Computed values

Calculations on interstitial F next to interstitial F in 4H-SiC (space group P63mc) with HSE06 yield a metastable transition level above valence band (+1/0) of 0.16 eV, a metastable transition level below conduction band (+1/0) of 2.98 eV, a metastable transition level above valence band (0/-1) of 2.01 eV, a metastable transition level below conduction band (0/-1) of 1.13 eV, a metastable transition level above valence band (-1/-2) of 2.00 eV and a metastable transition level below conduction band (-1/-2) of 1.14 eV.
With HSE06, we obtain for interstitial Mg in alpha-MgAgSb (remark: further charges may be stable) a transition level above valence band (+2/+1) of 0.28 eV, a transition level below conduction band (+2/+1) of 0.01 eV, a transition level above valence band (+1/0) of 0.30 eV and a transition level below conduction band (+1/0) of 0.00 eV.
Calculations on a Ta5Ge3B(0001) slab (space group P63/mcm, no. 193) with r2SCAN yield a work function of 3.72 eV.
Calculations on TiSnSb (space group Fddd, no. 70) with PBEsol yield a net magnetic moment of 0.00 μB/atom.
With r2SCAN+rVV10, we obtain for Co2RhGa2 (space group I4/mmm) a formation energy of -0.34 eV/atom.
With r2SCAN with HSE06 band edges, we obtain for a missing Ge atom in NbRhGe (space group F-43m, no. 216) (remark: further charges may be stable) a unpaired electrons (charge +2) of 0.00 and a unpaired electrons (charge +1) of 1.
Calculations on InCrCl6 (space group C2, no. 5) with r2SCAN+U+rVV10 yield a mean on site force constant (In) of 169 N/m, a mean on site force constant (Cr) of 226 N/m and a mean on site force constant (Cl) of 93 N/m.
Calculations on Sr2IrC (space group Immm) with r2SCAN+rVV10 yield an interband ε2 (0.5 eV) of 9.1, an interband ε2 (0.75 eV) of 8.9, an interband ε2 (1 eV) of 13, an interband ε2 (1.25 eV) of 9.0, an interband ε2 (1.5 eV) of 6.2 and an interband ε2 (2 eV) of 4.5.
Calculations on Mn at the W position in TmAcWO6 (space group P312, no. 149) with r2SCAN with HSE06 band edges yield a zero phonon line (electron capture at charge -1) of 3.21 eV, a relaxation energy (electron capture at charge -1) of 0.77 eV, a mean phonon energy (electron capture at charge -1) of 71 meV, a lower bound on the Huang Rhys factor (electron capture at charge -1) of 10.8 and an emission peak if radiative (electron capture at charge -1) of 2.44 eV.
Calculations on LaPdZn2Si (space group Imm2) with r2SCAN yield a plasma frequency of 4.77 eV, a rms Fermi velocity of 6.13 ×10⁵ m/s, a resistivity times mean free path of 14.2 ×10⁻¹⁶ Ω m², a lowest plasma frequency of 4.41 eV, a highest plasma frequency of 5.39 eV and a resistivity times mean free path along best axis of 11.6 ×10⁻¹⁶ Ω m².
With r2SCAN+rVV10, we obtain for a-Si<sub>0.15</sub>Sb<sub>0.21</sub>Te<sub>0.64</sub> (remark: a learned potential made the glass) a mean Born charge (Sb) of 3.10 e, a mean Born charge (Si) of 2.06 e and a mean Born charge (Te) of -1.50 e.
With r2SCAN+rVV10, we obtain for La6BiSe3S2 (space group C2/m, no. 12) a nearest neighbours (La–S) of 2.94 Å, a nearest neighbours (La–Se) of 2.97 Å and a nearest neighbours (La–Bi) of 3.15 Å.
Calculations on K on Ba's site in Ba3P2Se8 (space group P21/c) (site 4e at 0.42 0.52 0.33) with HSE06 (remark: further charges may be stable) yield a transition level above valence band (0/-1) of 0.07 eV and a transition level below conduction band (0/-1) of 1.97 eV.
Calculations on CdMgS2 (space group Pmn21, no. 31) with PBEsol yield a lowest optical phonon at the zone centre (negative if imaginary) of 49.74 cm⁻¹, a mean electronic relative permittivity of 5.058 and a long-wavelength refractive index (mean over directions) of 2.249.
Calculations on a GdMn4Al8(101) slab (space group I4/mmm, no. 139) (Al termination above Al and Mn2Al2) with r2SCAN yield a work function of 4.27 eV.
Calculations on P63/mmc BN(0001) on P-4m2 InGaAs2(100) [zincblende (110)] with r2SCAN+rVV10 with HSE06 band edges yield a valence offset (film less substrate) of -1.73 eV and a conduction offset (film less substrate) of 3.23 eV.
With r2SCAN, we obtain for Co at the Al position in WAlO4 (space group C2/m, no. 12) (substitution level 1/8) (remark: doubtful: the cells may differ in a second way, such as a distortion that only some of them made, so their differences needn't come from the stated change) a lattice constant a of 9.149 Å, a lattice constant b of 5.695 Å, a lattice constant c of 4.575 Å, a mean distance from the doped site to its 6 nearest neighbours of 1.883 Å and a change in volume per atom of 0.258 %.
With MS-B86bl, we obtain for Be4IrIn (space group F-43m, no. 216) a formation energy of -0.27 eV/atom.
With rVV10, we obtain for TiZrSnS6 (space group Cm, no. 8) (biaxially strained by +1.6% in the (001) plane, cell otherwise fixed) a lowest optical phonon at the zone centre (negative if imaginary) of -76.48 cm⁻¹.
Calculations on CsMg3ZnAs3 (space group Pmm2, no. 25) with HSE06 yield a calculated band gap of 1.69 eV.
Calculations on a CrRhAs(10-10) slab (space group P-62m, no. 189) (thickness t = 11.1 Å) with PBEsol (remark: not the ground state) yield a work function of 4.46 eV.
Calculations on TlSr2YCu2O7 (space group P4/mmm) with r2SCAN+U yield an electrons per atom (filled shells, Tl 6s) of 1.0, a band centre from the valence band top (filled shells, Tl 6s) of -5.49 eV, an electrons per atom (filled shells, Tl 6p) of 0.8, a band centre from the valence band top (filled shells, Tl 6p) of -2.68 eV, an electrons per atom (filled shells, Y 4d) of 1.2 and a band centre from the valence band top (filled shells, Y 4d) of -3.53 eV.
Calculations on TiSe2I2 (space group P-1, no. 2) with r2SCAN+rVV10 yield a mean Bader basin volume (Ti) of 10.3 Å³, a mean Bader basin volume (Se) of 28.5 Å³ and a mean Bader basin volume (I) of 41.1 Å³.
With r2SCAN, we obtain for NiRhGa2 (space group P4/mmm) an electrons per atom (filled shells, Ni 3d) of 8.9, a band centre from the Fermi level (filled shells, Ni 3d) of -2.22 eV, an electrons per atom (filled shells, Rh 4d) of 8.4, a band centre from the Fermi level (filled shells, Rh 4d) of -3.26 eV, an electrons per atom (filled shells, Ga 4s) of 1.0 and a band centre from the Fermi level (filled shells, Ga 4s) of -8.16 eV.